compound; symmetry; theory; result
ScHfRhGa; P4mm, #99; r2SCAN; "quadrupole coupling size (Hf) 333 MHz; highest NQR line (Hf) 71.3 MHz; field gradient Vzz (Rh) -3.80 ×10²¹ V/m²; field gradient's asymmetry (Rh) 0.00; field gradient Vzz (Ga) -0.17 ×10²¹ V/m²; field gradient's asymmetry (Ga) 0.00"
La3PdCu2In3; P-62m, #189; r2SCAN; "quadrupole coupling size (Pd) 33.0 MHz; highest NQR line (Pd) 9.89 MHz; field gradient Vzz (Cu) 6.64 ×10²¹ V/m²; field gradient's asymmetry (Cu) 0.00; quadrupole coupling size (Cu) 35.3 MHz; highest NQR line (Cu) 17.7 MHz"
CaMgAmNbO6; Pc, #7; r2SCAN; "quadrupole coupling size (Mg) 1.74 MHz; highest NQR line (Mg) 0.517 MHz; field gradient Vzz (Nb) 1.50 ×10²¹ V/m²; field gradient's asymmetry (Nb) 0.74; quadrupole coupling size (Nb) 11.6 MHz; highest NQR line (Nb) 1.85 MHz"
Cs2La2CeSe6; C2/m, #12; r²SCAN+rVV10; "quadrupole coupling size (La) 28.6 MHz; highest NQR line (La) 6.12 MHz; field gradient Vzz (Ce) 4.95 ×10²¹ V/m²; field gradient's asymmetry (Ce) 0.15"
CaPd2AsP; I4/mmm, #139; r2SCAN; "quadrupole coupling size (As) 91.7 MHz; highest NQR line (As) 45.8 MHz; field gradient Vzz (P) 1.43 ×10²¹ V/m²; field gradient's asymmetry (P) 0.00"
La2Ni15Al2; R-3m, #166; r2SCAN; "quadrupole coupling size (Al) 3.45 MHz; highest NQR line (Al) 1.04 MHz"
Rb2HgGa2Cl6; P-1; r²SCAN+rVV10; "quadrupole coupling size (Ga) 42.8 MHz; highest NQR line (Ga) 21.6 MHz"
(NH4)2TiF6; P-3m1; r²SCAN+rVV10; "quadrupole coupling size (Ti) 4.00 MHz; highest NQR line (Ti) 0.856 MHz; field gradient Vzz (F) 4.40 ×10²¹ V/m²; field gradient's asymmetry (F) 0.08"